Calculated properties

r2SCAN predicts that Gd3WO6Cl3 in P63/m has a root-mean-square displacement of Gd along one axis at 298 K of 0.077 Å, a root-mean-square displacement of W along one axis at 298 K of 0.058 Å, a root-mean-square displacement of O along one axis at 298 K of 0.081 Å and a root-mean-square displacement of Cl along one axis at 298 K of 0.090 Å.
r2SCAN gives YSc4Se6 in Cmcm an ωp of 2.88 eV, a square root of the mean-square Fermi velocity of 4.28 ×10⁵ m/s, a resistivity–mean free path product (ρλ) of 26.8 ×10⁻¹⁶ Ω m², a lowest Drude plasma frequency of 0.96 eV, a highest plasma frequency ωp in any direction of 3.48 eV and a ρλ product along the best axis of 18.6 ×10⁻¹⁶ Ω m².
r2SCAN gives Cu7YO12 in Im-3, cubic a main component Vzz of the EFG tensor at Y of 0.00 ×10²¹ V/m², a main component Vzz of the EFG tensor at O of -13.4 ×10²¹ V/m², an oxygen electric field gradient (EFG) asymmetry parameter of 0.12, a size of the O NMR quadrupolar coupling CQ of 8.31 MHz and a maximum oxygen nuclear quadrupole resonance (NQR) frequency of 2.48 MHz.
r2SCAN gives yttrium sulfate in C2/c, monoclinic a bulk modulus K of 70 GPa.
r2SCAN predicts that WFe4Pt5 in P4/mmm has a magnitude of ms(Fe) with SOC of 3.28 μ_B.
r2SCAN predicts that Cu3Na2Ge4O12 in P-1, triclinic (T = 300 K) has a wavenumber below which vibrational modes carry 50% of the heat current of 50 cm⁻¹ and a wavenumber below which vibrational modes carry 90% of the heat current of 201 cm⁻¹.
r2SCAN-L gives As incorporated on the N sublattice (site 3 of 4) in Al3Ga2N4P in R3m, rhombohedral (substituted fraction x = 1/12) a DOS near EF (about ±0.4 eV) of 0.053 states/eV per atom.
PBEsol gives Ga2ZnAu2 in P-3m1, trigonal a lowest ω_opt(Γ) (< 0 if imaginary) of 32.99 cm⁻¹.
r2SCAN+rVV10 gives MgRa2Sb2 in Ibam, orthorhombic a Bader partial charge averaged over Ra sites of 1.33 e, a Bader partial charge averaged over Mg sites of 1.51 e and a Bader partial charge averaged over Sb sites of -2.08 e.
PBEsol gives AlGaZnO4 in I-4, tetragonal a max. Γ phonon freq. (computed cell) of 723.4 cm⁻¹.
LDA predicts that NbTaO5 in Pm, monoclinic (biaxially strained by +2.4% in the (001) plane) has a strain-induced change in total energy of 23.29 meV per atom and a direction-averaged in-plane stress σip (positive for tension) of 11.26 GPa.
r2SCAN gives GaZn6Ag5 in Immm, orthorhombic a bare Drude plasma energy of 7.68 eV, a smallest principal Drude plasma energy ħω_p of 6.74 eV, a lowest plasmon excitation energy of 10.12 eV, a plasmonic figure of merit −ε′/ε″ at 633 nm of 0.97, a solar absorptance αs (opaque) of 20 % and a daylight transmittance of a 10 nm film of 19 %.
r2SCAN gives Cu2CdSiTeS3 in Cm a splitting of the top two valence bands of 0.01 eV.
r2SCAN predicts that Co4EuLiP4 in P4/mmm, tetragonal has an occupied P 3p band centre relative to EF of -4.87 eV.
r2SCAN+rVV10 shifted to the HSE06 gap gives Bi2ErTl3Se6 in C2/m, monoclinic an index of refraction along b at a wavelength of 589 nm of 4.45, a refractive index at 589 nm normal to the bc plane of 4.48 and a refractive index for 589 nm light polarised parallel to the c-axis of 4.67.
r2SCAN+rVV10 predicts that the (111) surface of In8SbAs7 in F-43m (ending in 4 In over SbAs3) has an E_vac − EF of 3.30 eV.
r2SCAN predicts that Na2Ca2OsO6 in C2/m has an electron effective mass mn* (density of states) of 20 m₀, an effective density of states at the conduction band edge at 300 K of 2.2e+21 cm^-3, an energy separation to the next conduction band of the same spin of 0.50 eV, a mh* of 7.3 m₀, a density-of-states mass md* for holes of 7.8 m₀ and a valence-band effective DOS at 300 K of 5.4e+20 cm^-3.
r2SCAN+U predicts that Ni2Ba2ClF7 in P2_1/m, monoclinic has a single-crystal elastic constant C11 of 94.3 GPa, a single-crystal elastic constant C12 of 46.4 GPa, a single-crystal elastic constant C13 of 39.5 GPa, a single-crystal elastic constant C22 of 129 GPa, a single-crystal elastic constant C23 of 51.1 GPa and a single-crystal elastic constant C33 of 120 GPa.
r2SCAN gives PaCeS4 in I4_1/amd, tetragonal an occupation n_5d per Ce atom of 1.8, an occupation n_4f per Ce atom of 1.2, a barycentre of the filled part of the Ce 4f band referenced to the valence band edge Ev of -0.52 eV, an occupation n_6d per Pa atom of 2.5, an occupation n_5f per Pa atom of 1.7 and a barycentre of the filled part of the Pa 5f band referenced to the valence band edge Ev of -2.63 eV.
r2SCAN predicts that Al2ZnY in Cmcm, orthorhombic has an orbital-resolved DOS at EF for Y 4d (eV⁻¹ per Y atom) of 1.14, an orbital-resolved DOS at EF for Zn 3d (eV⁻¹ per Zn atom) of 0.025 and an orbital-resolved DOS at EF for Al 3p (eV⁻¹ per Al atom) of 0.39.
r2SCAN predicts that InTlMg2 in R-3m, rhombohedral has a ρλ figure of merit along the worst transport axis of 12.9 ×10⁻¹⁶ Ω m².
r2SCAN gives Er2O2Se in P-3m1 (remark: 4f levels left out) a ΔE_hull of 0.0 meV per atom and a density ρ of 8.90 g/cc.
r2SCAN+U gives SnTiCrO6 in P4_2nm, tetragonal an occupation n_5p per Sn atom of 0.8, a barycentre of the filled part of the Sn 5p band referenced to the valence band edge Ev of -4.65 eV, an occupation n_2p per O atom of 4.9 and a barycentre of the filled part of the O 2p band referenced to the valence band edge Ev of -3.04 eV.
r2SCAN predicts that ZnRu6Si5 in Immm, orthorhombic has a volume-normalized absorption cross section of a small nanosphere in water (400–700 nm) of 9.9 μm²/μm³ and a volume-normalized absorption cross section of a small nanosphere in water (700–1350 nm) of 13 μm²/μm³.
r2SCAN predicts that In5CrY in P4/mmm, tetragonal has an Im ε_inter at ħω = 3 eV of 13 and an Im ε_inter at ħω = 5 eV of 6.4.
HSE06+D3 predicts that Mn3Te2Cl4 in Pnnm, orthorhombic has a computed Eg of 1.78 eV.
r2SCAN with spin–orbit coupling gives RuMn2Ti3 in P4/mmm, tetragonal a μ₀M_spin of 0.23 T.
EV93 predicts that Al2MgGeO6 in R3, rhombohedral has a one-third of the trace of the high-frequency dielectric tensor of 3.324, an orientationally averaged refractive index in the long-wavelength limit of 1.823 and a Δn (ne − no) of -0.021.
HSE06 predicts that Fr2TeS2 in Cmc2_1, orthorhombic has a heat of formation of -0.84 eV atom⁻¹.
Boltzmann equation in the hybrid HSE06, with P's mass set to 75 gives Cd2Si2As3P in C2, monoclinic (temperature: 300, mass of: P, mass: 75.0) an average lattice thermal conductivity at 300 K from the Boltzmann transport equation (HSE06, mass of one element changed) of 8.77 W/m-K, a largest principal value of the HSE06 BTE lattice thermal conductivity tensor at 300 K after mass substitution on one element of 9.43 W/m-K, a lattice thermal conductivity along the least conductive direction at 300 K (BTE, HSE06, atomic mass of one element changed) of 7.98 W/m-K, a ratio of maximum to minimum directional lattice thermal conductivity at 300 K from the Boltzmann transport equation with HSE06 and a modified atomic mass for one element of 1.18, a directionally averaged lattice thermal conductivity of the isotopically pure crystal at 300 K from the Boltzmann transport equation using HSE06, with an altered atomic mass for one element of 8.89 W/m-K and an average fractional linewidth Γ/ω at T = 300 K from the HSE06 phonon BTE with a fictitious mass for one atomic species of 0.89 %.
r2SCAN gives Au2Cu5Pt2 in C2/m, monoclinic a Bader partial charge averaged over Pt sites of -0.49 e, a Bader partial charge averaged over Cu sites of 0.29 e and a Bader partial charge averaged over Au sites of -0.23 e.
r2SCAN+rVV10 predicts that ThLi2Cs2Te4 in C2/m, monoclinic has a root-mean-square displacement of Cs along one axis at 0 K of 0.050 Å, a root-mean-square displacement of Li along one axis at 0 K of 0.095 Å, a root-mean-square displacement of Th along one axis at 0 K of 0.033 Å and a root-mean-square displacement of Te along one axis at 0 K of 0.043 Å.